Task: estimate the r2SCAN+rVV10 result for the tetragonal PdHg(101)/tetragonal HgCdTe₂(100) [zincblende (110)] interface.
Answer: minimum distance across the interface d_min 2.65 Å and interfacial dipole energy 0.09 eV

Task: estimate the r2SCAN+rVV10 result for Fm-3m Al(111) on R-3c GaF3(0001).
Answer: minimum distance across the interface d_min 1.72 Å

Q: What does r2SCAN+rVV10 give for the orthorhombic HfGe₂(010)/rhombohedral AgScO₂(0001) interface?
A: The minimum distance across the interface d_min is 1.80 Å and the interfacial dipole energy is 1.81 eV.

Task: estimate the r2SCAN+rVV10 result for the cubic Au(111)/tetragonal NbAs(001) interface.
Answer: minimum distance across the interface d_min 2.73 Å

Task: estimate the r2SCAN+rVV10 result for P-43m Cu3TaSe4(100) on P4/nmm PbClF(001).
Answer: minimum distance across the interface d_min 2.36 Å

Q: What does r2SCAN+rVV10 give for the cubic CaO(100)/cubic Cu₃NbSe₄(100) interface?
A: The minimum distance across the interface d_min is 1.84 Å.

Q: What does r2SCAN+rVV10 give for the tetragonal Mo₂N(001)/cubic Si(100) interface?
A: The minimum distance across the interface d_min is 1.82 Å and the interfacial dipole energy is -1.06 eV.

Q: What does r2SCAN+rVV10 give for P63/mmc Ti3AlC2(0001) on P3221 SiO2(10-10)?
A: The minimum distance across the interface d_min is 2.00 Å.

Q: What does r2SCAN+rVV10 give for the cubic Fe(100)/tetragonal PbTiO₃(100) interface?
A: The minimum distance across the interface d_min is 1.90 Å and the interfacial dipole energy is -0.42 eV.

Q: What does r2SCAN+rVV10 give for I4/mmm WSi2(001) on P63/mmc InGaO3(10-12)?
A: The minimum distance across the interface d_min is 1.64 Å and the interfacial dipole energy is -0.61 eV.

Q: What does r2SCAN+rVV10 give for the cubic FeNi₃(110)/cubic NiO(100) interface?
A: The minimum distance across the interface d_min is 1.98 Å and the interfacial dipole energy is 0.38 eV.

Task: estimate the r2SCAN+rVV10 result for the W(111) (Im3̄m)/monoclinic PbTi₃O₇(001) interface.
Answer: minimum distance across the interface d_min 1.99 Å and interfacial dipole energy -0.15 eV

Task: estimate the r2SCAN+rVV10 result for the hexagonal WC(101̄0)/TaN(101̄0) (P6̄m2) interface.
Answer: minimum distance across the interface d_min 2.23 Å and work function difference (WC minus TaN) -0.0443 eV

Q: What does r2SCAN+rVV10 give for Fd-3m YRh2(100) on P21 HfZrO4(001) [ferroelectric hafnia (100)]?
A: The minimum distance across the interface d_min is 2.19 Å and the interfacial dipole energy is -0.79 eV.

Q: What does r2SCAN+rVV10 give for the cubic Nb₃Pt(111)/cubic Mg₂Sn(111) interface?
A: The minimum distance across the interface d_min is 2.65 Å and the interfacial dipole energy is 0.77 eV.

Task: estimate the r2SCAN+rVV10 result for the orthorhombic BiF₃(101)/tetragonal PdSe(110) interface.
Answer: minimum distance across the interface d_min 3.00 Å